When L12-ordered CoPt₃ is calculated with PET-OMat-S (machine-learned potential), the unit cell volume (Z = 1) is 58.52 Å³. When C1 N1 Nb1 W1 (P3m1, trigonal) is calculated with PET-OMat-S (machine-learned potential), the unit cell volume (Z = 1) is 43.80 Å³. We ran optB86b-vdW on Bi₄CdSe₇ (bismuth cadmium selenide) (P3̄m1, trigonal) and found that its unit cell volume (12 atoms) is 334.4 Å³ and its volume per atom is 27.87 Å³. When CuOs₂O₆ (copper osmium oxide) (Immm, orthorhombic) is calculated with r²SCAN+U, the unit-cell volume is 400.3 Å³, the number of atoms in the cell is 36 and the volume per atom is 11.12 Å³. When Sn₃N₄ (tin nitride) (I4̄3d, cubic) is calculated with SCAN, the unit-cell volume (Z = 4) is 417.0 Å³. We ran PBE+D3(BJ) on Ag1 As1 H4 O4 (P2/m, monoclinic) and found that its conventional cell volume (10 atoms) is 99.65 Å³. When Mg₂Hg₅S₇ (magnesium mercury sulfide) (R3m, rhombohedral) is calculated with MACE-MPA-0 (machine-learned potential), the volume of the unit cell (hexagonal axes, 42 atoms) is 1092 Å³. We ran r²SCAN+rVV10 on Ta₃Nb intermetallic (Fm3̄m, cubic) and found that its cell volume V is 286.2 Å³ and its number of formula units Z is 4. When TiTaNiSi₅ (titanium tantalum nickel silicide) (P4/mmm, tetragonal) is calculated with r²SCAN, the unit cell volume (8 atoms) is 108.1 Å³. When TiS₂ (titanium sulfide) (C2/m, monoclinic) is calculated with vdW-DF2, the unit cell volume (Z = 8) is 569.2 Å³. When Sr₂CuOsO₆ (strontium copper osmium oxide) (I4/m, tetragonal) is calculated with r²SCAN, the unit-cell volume (Z = 2) is 245.4 Å³. When Al3 B1 P4 (Cm, monoclinic) is calculated with r²SCAN, the volume of the conventional unit cell is 290.9 Å³ and the number of formula units Z is 2. When O1 Pb4 Sb2 (I4/mmm, tetragonal) is calculated with GGA-PBEsol, the volume of the unit cell (14 atoms) is 386.0 Å³. We ran r²SCAN on Co1 Se1 Te1 (P2₁3, cubic) and found that its volume of the conventional unit cell is 231.5 Å³ and its number of atoms in the cell is 12. We ran r²SCAN on SrCa₂Ag₂Ge₂ (strontium calcium silver germanide) (R3̄m, rhombohedral) and found that its volume of the conventional unit cell (hexagonal axes, 21 atoms) is 533.0 Å³. When Pt2SnSb (P-6m2) is calculated with r²SCAN, the cell volume V (Z = 1) is 82.16 Å³. When Cd₄BeTe₅ (cadmium beryllium telluride) (I4̄, tetragonal) is calculated with r²SCAN+rVV10, the cell volume (20 atoms) is 634.8 Å³. We ran r²SCAN on HoNiSb₂ (holmium nickel antimonide) (P4/nmm, tetragonal) and found that its volume of the conventional unit cell (8 atoms) is 175.0 Å³. When NiPtO4 (P2/m) is calculated with rev-vdW-DF2, the unit cell volume (6 atoms) is 65.26 Å³ and the volume per atom is 10.88 Å³. We ran SevenNet-l3i5 (machine-learned potential) on Gd2 La2 N3 O1 (Pm, monoclinic) and found that its cell volume is 133.6 Å³, its number of atoms in the cell is 8 and its volume per atom is 16.70 Å³. We ran GGA-PBEsol on Hf₂AgCu intermetallic (P4/mmm, tetragonal) and found that its volume of the conventional unit cell (Z = 1) is 69.90 Å³. We ran GGA-PBEsol on YSc₂N₃ (yttrium scandium nitride) (Cmcm, orthorhombic) and found that its unit cell volume is 295.6 Å³ and its number of atoms in the cell is 24. We ran r²SCAN+rVV10 on HgIBr (P21) and found that its unit cell volume is 213.7 Å³ and its number of formula units Z is 2. When MnFe₂Co₃ intermetallic (P4/mmm, tetragonal) is calculated with r²SCAN, the cell volume V is 69.06 Å³ and the number of atoms in the cell is 6. We ran r²SCAN on InScO₃ (indium scandium oxide) (R3̄, rhombohedral) and found that its volume of the unit cell (hexagonal axes) is 368.9 Å³ and its number of atoms in the cell is 30. When WRe₂ intermetallic (P6₃/mmc, hexagonal) is calculated with optB86b-vdW, the volume of the unit cell is 91.56 Å³ and the number of atoms in the cell is 6. We ran PET-OMat-S (machine-learned potential) on Rb3Li2I5 (Immm) and found that its unit cell volume is 801.3 Å³ and its number of formula units Z is 2. When Ni₂AuZn intermetallic (Cmmm, orthorhombic) is calculated with PET-OMat-S (machine-learned potential), the unit cell volume (Z = 2) is 106.2 Å³ and the volume per atom is 13.28 Å³. When Na₃FeO₄ (sodium iron oxide) (P2₁, monoclinic) is calculated with GGA-PBE, the volume of the unit cell (16 atoms) is 243.2 Å³ and the volume per atom is 15.20 Å³. When Hg1 Mg3 Se2 Te2 (Cmm2, orthorhombic) is calculated with PBE0, the cell volume is 485.7 Å³, the number of formula units Z is 2 and the volume per atom is 30.36 Å³. We ran r²SCAN on Ca₃Ag₂Au intermetallic (Cmmm, orthorhombic) and found that its unit-cell volume is 294.0 Å³ and its number of formula units Z is 2. We ran GGA-PBEsol on ZrVSi2 (Pmmm) and found that its unit-cell volume is 60.26 Å³ and its number of atoms in the cell is 4.